First-principles data

cubic neodymium monoantimonide in Fm3̄m by r2SCAN+rVV10 → unit-cell volume 258.4 Å³, number of formula units Z 4, volume per atom 32.30 Å³
KTaW6Si6N18 in C2/m by DFT-r2SCAN → unit cell volume 745.6 Å³, number of atoms in the cell 64
cubic aluminium antimonide in F4̄3m by HSEsol → unit cell volume (8 atoms) 230.3 Å³
rhombohedral GaAlAsSb in R3m by DFT-r2SCAN → volume of the conventional unit cell (hexagonal axes, 12 atoms) 310.1 Å³, volume per atom 25.84 Å³
Li3BN2 in P21/c by DFT-r2SCAN → volume of the conventional unit cell 222.5 Å³, number of atoms in the cell 24, volume per atom 9.270 Å³
C6H15N3O10P2 in P21 by r2SCAN+rVV10 → volume of the unit cell 642.2 Å³, number of formula units Z 2, volume per atom 8.920 Å³
rhombohedral MgZn₂GaN₃ in R3m by DFT-r2SCAN → unit cell volume (hexagonal axes) 233.7 Å³, number of formula units Z 3
Ca2DyS3 in P-3m1 by DFT-PBEsol → unit cell volume (Z = 1) 131.0 Å³, volume per atom 21.83 Å³
orthorhombic CdSnCu₂O₄ in Imm2 by MACE-MPA-0 (machine-learned potential) (remark: not the ground state) → unit cell volume (Z = 2) 267.2 Å³
orthorhombic Ti₂NbVO₈ in Immm by DFT-PBE → cell volume (Z = 2) 261.9 Å³
Na5H4F in R-3m by DFT-HSE06 → unit-cell volume (hexagonal axes, 30 atoms) 406.4 Å³
monoclinic Y₄GeBiSe₂ in P2/m by r2SCAN+rVV10 → volume of the conventional unit cell 209.0 Å³, number of formula units Z 1
Pb3Ni2Se5 in Cmmm by r2SCAN+rVV10 → conventional cell volume 476.7 Å³, number of atoms in the cell 20
chalcopyrite zinc germanium diarsenide by rev-vdW-DF2 → unit-cell volume (16 atoms) 368.6 Å³
tetragonal AgGa₄AlSe₈ in P4̄2m by SevenNet-l3i5 (machine-learned potential) → cell volume V (Z = 1) 361.7 Å³
Zn23SnTe24 in P-4m2 by r2SCAN+rVV10 → unit cell volume (48 atoms) 1380 Å³
NaLaNi4Si2 in P-6m2 by DFT-PBEsol → conventional cell volume (8 atoms) 135.8 Å³, volume per atom 16.97 Å³
tetragonal BaZnBiF in P4/nmm by PET-MAD-S 1.6 (machine-learned potential) → unit-cell volume 201.3 Å³, number of atoms in the cell 8
rhombohedral BaSn₂N₂ in R3̄m by SevenNet-l3i5+D3(BJ) (machine-learned potential) → unit cell volume (hexagonal axes, Z = 3) 283.6 Å³
monoclinic C₁₀H₆N₄O₄S₂ in P2₁/c by r2SCAN+rVV10 → unit cell volume (52 atoms) 554.3 Å³, volume per atom 10.66 Å³
tetragonal SrMg₂Cu₂ in I4/mmm by MACE-MPA-0 (machine-learned potential) → conventional cell volume (10 atoms) 225.1 Å³, volume per atom 22.51 Å³
trigonal Nb₁₀Ge₆S in P3̄1m by DFT-r2SCAN → cell volume V 279.6 Å³, number of formula units Z 1
Au2MoS4 in P63/mmc by r2SCAN+rVV10 → cell volume 266.7 Å³, number of atoms in the cell 14
beta-Na2S2 in P63/mmc by DFT-r2SCAN → unit-cell volume (8 atoms) 175.8 Å³